{"formula": "Pd3Sn", "sg": "Fm-3m", "xc": "TM", "unit cell volume [Å³]": 253.8, "number of formula units Z": 4, "volume per atom [Å³]": 15.86}
{"formula": "Rb₂Li₃GaO₄", "sg": "Ibam", "xc": "r2SCAN", "unit cell volume (40 atoms) [Å³]": 540.8}
{"formula": "NiFe", "sg": "Pm-3m", "xc": "PBEsol", "unit cell volume (2 atoms) [Å³]": 22.33}
{"formula": "PdBiSe", "sg": "P213", "xc": "PET-OMat-S (machine-learned potential)", "unit cell volume (Z = 4) [Å³]": 279.2}